According to r²SCAN+rVV10, Ba8PN3I4 in R-3m has a nearest neighbours (Ba–N) of 2.83 Å, a nearest neighbours (Ba–P) of 3.06 Å and a nearest neighbours (Ba–I) of 3.52 Å.